Simulation summary

At the a learned potential, harmonic, at constant volume, on a structure that the potential relaxed and DFT didn't level, monoclinic tantalum vanadium oxide (TaVO5) [P2_1/c] shows a harmonic heat capacity at 298 K by a learned potential of 129.5 J/(mol K).
At the a learned potential, harmonic, at constant volume, without any electrons' part, on a structure that the potential relaxed and DFT didn't level, triclinic GdCuGe24Si32P5H [P1] (element: Gd) shows a harmonic heat capacity at 298 K by a learned potential of 1338 J/(mol K).
According to PET-OMat, harmonic, at constant volume, on a structure that the potential relaxed and DFT didn't, monoclinic intermetallic V2NiCu [P2_1/m] has a harmonic heat capacity at 298 K by a learned potential of 92.0 J/(mol K).
According to PET-MAD, harmonic, at constant volume, on a structure that the potential relaxed and DFT didn't, tetragonal tantalum nitride (Ta3N2) [I4/mmm] has a harmonic heat capacity at 298 K by a learned potential of 101.5 J/(mol K).
According to PET-MAD, harmonic, at constant volume, on a structure that the potential relaxed and DFT didn't, orthorhombic copper scandium oxide (Cu5ScO4) [Pmma] has a harmonic heat capacity at 298 K by a learned potential of 201 J/(mol K).
According to PET-MAD, harmonic, at constant volume, on a structure that the potential relaxed and DFT didn't, orthorhombic Hf3BN5 [Pbam] has a harmonic heat capacity at 298 K by a learned potential of 153.9 J/(mol K).
According to a learned potential, harmonic, at constant volume, without any electrons' part, on a structure that the potential relaxed and DFT didn't, hexagonal tantalum phosphide (TaP) [P6_3/mmc] has a harmonic heat capacity at 298 K by a learned potential of 43.6 J/(mol K).
According to PET-OMat, harmonic, at constant volume, on a structure that the potential relaxed and DFT didn't, orthorhombic BaMnSbSe4 [Pnnm] has a harmonic heat capacity at 298 K by a learned potential of 169.4 J/(mol K).
According to PET-MAD, harmonic, at constant volume, on a structure that the potential relaxed and DFT didn't, CaMo3P [P-3m1] has a harmonic heat capacity at 298 K by a learned potential of 116.5 J/(mol K).
At the PET-MAD, harmonic, at constant volume, on a structure that the potential relaxed and DFT didn't level, monoclinic strontium magnesium oxide (Sr2Mg3O5) [C2/m] shows a harmonic heat capacity at 298 K by a learned potential of 199 J/(mol K).
At the a learned potential, harmonic, at constant volume, on a structure that the potential relaxed and DFT didn't level, hexagonal gold scandium oxide (AuScO2) [P6_3/mmc] shows a harmonic heat capacity at 298 K by a learned potential of 78.4 J/(mol K).
According to a learned potential, harmonic, at constant volume, without any electrons' part, on a structure that the potential relaxed and DFT didn't, NdNiPt2Si [P4mm] has a harmonic heat capacity at 298 K by a learned potential of 115.5 J/(mol K).
According to PET-MAD, harmonic, at constant volume, on a structure that the potential relaxed and DFT didn't, monoclinic calcium copper tin sulfide (CaCuSnS2) [Pm] has a harmonic heat capacity at 298 K by a learned potential of 117.5 J/(mol K).
According to PET-MAD, harmonic, at constant volume, on a structure that the potential relaxed and DFT didn't, trigonal copper indium zirconium telluride (CuInZrTe4) [P3m1] has a harmonic heat capacity at 298 K by a learned potential of 169.4 J/(mol K).
According to PET-MAD, harmonic, at constant volume, on a structure that the potential relaxed and DFT didn't, monoclinic GeNbO4 [Cc] has a harmonic heat capacity at 298 K by a learned potential of 113.4 J/(mol K).
At the PET-MAD, harmonic, at constant volume, on a structure that the potential relaxed and DFT didn't level, orthorhombic Ag2Mg2SiO5 [Ama2] shows a harmonic heat capacity at 298 K by a learned potential of 185 J/(mol K).